First-principles data

crystal & symmetry & case & functional & remark & result \\
\hline
Ca$_{2}$BaO$_{3}$ & P$\bar{3}$m1 & - & r2SCAN & - & energy above the convex hull 88 meV atom⁻¹; E$_{coh}$ 5.43 eV/atom; density 4.58 g/cm³ \\
RuNi3Al4 & P4/mmm & - & AM05 & - & cell volume per atom 12 Å³ per atom \\
GaNiO$_{3}$ & - & film, in (001) orientation,, film thickness ca. 9 Å, {0001} surface in the underlying hexagonal setting, Sc substitution at the outermost Ga positions & PBEsol+DMFT & - & largest long-lived d-shell local moment in the paramagnetic state 1.702 μB; highest instantaneous on-site magnetic moment of the d electrons 1.800 μB \\
PtKF$_{6}$ & R$\bar{3}$ & - & r2SCAN & - & shortest Pt–F bond length 1.90 Å; shortest K–F bond length 2.83 Å \\
Fe$_{9}$NbTi$_{2}$ & R$\bar{3}$m & - & r2SCAN + spin-orbit coupling & - & orbital moment per Nb atom (M ∥ c) -0.026 μB \\
HfBaN$_{2}$ & P4/nmm & $\mathrm{V_{N}}$ center, Wyck. 2c, x/a = 0.25, y/b = 0.25, z/c = 0.68 & r2SCAN with HSE06 band edges & further charges may be stable & N$_{unpaired}$ (q = +2) 1; N$_{unpaired}$ (q = +1) 0.00 \\
Sr$_{3}$B$_{2}$S$_{6}$ & C2/c & $\mathrm{B_{i}}$ center & HSE06 & - & (+2/+3) defect level below the bottom of the conduction band 2.83 eV; (-2/-1) defect level below the bottom of the conduction band 0.16 eV \\
Ta$_{2}$O$_{5}$ & Cm & $\mathrm{Mo_{Ta}}$ center, at (0.48, 0, 0.45), Wyckoff 2a & r2SCAN with HSE06 band edges & further charges may be stable & zero-phonon line for hole capture in charge state 0 3.06 eV; reorganisation energy λ for hole capture by a centre of charge 0 1.02 eV; average phonon energy for hole capture in charge state 0 72 meV; lower limit on the Huang–Rhys factor for hole capture by a center of charge 0 14.2; classical barrier for nonradiative hole capture in charge state 0 1.03 eV; PL peak position for radiative hole capture by the 0 charge state 2.04 eV \\
orthorhombic FeSi$_{2}$(110) covered by cubic Au(110) & - & - & r2SCAN+rVV10 & this method failed a lab check: work of separation & work of separation 2.70 J/m2 \\
GaRhRuHf & F$\bar{4}$3m & - & r2SCAN & - & ω$_{p}$ 1.81 eV; root-mean-square Fermi velocity 4.81 ×10⁵ m/s; ρλ 78.5 ×10⁻¹⁶ Ω m² \\
Sn$_{2}$Ga$_{6}$Mg & C2/m & - & r2SCAN & - & n(Ga 4s) per atom summed over filled states 1.2; occupied Ga 4s band center relative to the Fermi level -5.68 eV; n(Ga 4p) per atom summed over filled states 2.0; occupied Ga 4p band center relative to the Fermi level -4.01 eV; n(Sn 5s) per atom summed over filled states 1.5; occupied Sn 5s band center relative to the Fermi level -6.72 eV \\
kermesite (Sb$_{2}$OS$_{2}$) & - & - & r2SCAN+rVV10 & - & n(S 3p) per atom summed over filled states 4.6; mean energy of the filled sulfur 3p states measured from the valence band edge -2.38 eV \\
Cs3NaW2O8 & P-3m1 & - & PBEsol & - & ΔE$_{f}$ -2.2 eV/atom \\
C$_{18}$H$_{20}$N$_{2}$Se$_{2}$ & P$\bar{1}$ & - & r2SCAN+rVV10 & - & electron effective mass for density of states calculations 3.9 mₑ; conduction-band effective DOS at 300 K 1.9e+20 cm^-3; energy separation between the two lowest conduction bands 0.09 eV; effective mass of holes 1.5 mₑ; effective hole mass for density of states calculations 2.0 mₑ; valence-band effective DOS at 300 K 6.9e+19 cm^-3 \\
CaCoSn2 & Cmcm & - & r2SCAN & - & density of states at the Fermi level 0.40 per eV per atom \\
FeN2 & Pnnm & (100) surface, ending in N over Fe & r2SCAN & - & sphere-integrated magnetic moment of the topmost iron atoms 2.52 μB \\
YRh2Au & P4/mmm & - & r2SCAN & - & cell volume per atom 17 Å³ per atom \\
In$_{4}$S$_{3}$ & C2/m & - & HSE06 & - & computed smallest direct band-gap energy E$_{g}$,dir 1.91 eV \\
TlCuFeF6 & C2 & - & r2SCAN+U & - & magnetisation μ$_{0M}$ 0.31 T \\
1L-MoSSe (S side down) in contact with NiTe$_{2}$ & - & - & r2SCAN+rVV10 & - & energy per unit area to separate the interface into unrelaxed slabs 0.305 J/m2; vertical separation d$_{z}$ at the interface 3.41 Å; contact work function 4.66 eV; E$_{vac}$(with sheet) − E$_{vac}$(without sheet) -0.559 eV \\
CaSb & P$\bar{6}$2m & - & HSE06 & - & computed bandgap energy 0.0 eV \\
FeHf$_{2}$Ge$_{2}$ & C2/m & - & r2SCAN & - & 5d-projected local density of states at the Fermi level per eV per hafnium atom 0.50; 3d-projected local density of states at the Fermi level per eV per iron atom 0.69; 4s-projected local density of states at the Fermi level per eV per germanium atom 0.008; 4p-projected local density of states at the Fermi level per eV per germanium atom 0.094 \\
Au$_{4}$MgSc$_{2}$La & R$\bar{3}$m & - & r2SCAN & - & bandwidth of hyperbolic dispersion 0.00 eV; mean imaginary dielectric constant ε₂ due to interband transitions at wavelengths of 800 to 2500 nm 54 \\
Pd$_{9}$Mn$_{7}$ & I4/mmm & Cu at infinite dilution & r2SCAN & it replaces Pd; with a chemical potential of -0.35 eV for the replaced atom & heat of solution ΔH$_{sol}$ from the pure element -0.22 eV \\
Mo$_{2}$TiBa$_{3}$O$_{9}$ & C2 & - & r2SCAN+U & - & shear modulus of elasticity 99.9 GPa; E 251 GPa; Poisson's ratio ν 0.25; density 6.60 g/cm³; B 169 GPa; A^U 0.02 \\
tetragonal Ba2YCu3O6 & P4/mmm & - & r2SCAN & - & mean phonon frequency 264 1/cm; Debye temperature from the mean phonon frequency 507 K; largest gap in the vibrational density of states (VDOS) 0 1/cm; E$_{ZPE}$ 49.2 meV atom⁻¹; mass-specific isochoric heat capacity at 298 K 0.391 J/g·K \\
TlYb$_{2}$ & Pnma & - & r2SCAN & - & CIELAB lightness L* 79; a* value 0.00; CIE b* -1; CIELAB chroma C* 1 \\
YZrZn4 & Pmmm & - & r2SCAN & - & computed bandgap energy 0.0 eV \\
Hf3Fe4Ga & R-3m & - & HSE06 & - & cell volume per atom 14 Å³ per atom \\
ZrTa3Pt2Ge4 & P1 & P1 order with 50% unlike pairs & r2SCAN & - & cell volume per atom 17 Å³ per atom \\
MgBeAl2O4F2 & Pnma & - & r2SCAN & - & cell volume per atom 9 Å³ per atom \\
amorphous Ta54Ti36Si10 oxide & - & - & r2SCAN+rVV10 & a learned potential made the glass; this method failed its lab check; its conductivities tend to be low & thermal conductivity at 600 K from Allen-Feldman theory 0.938 W/m-K \\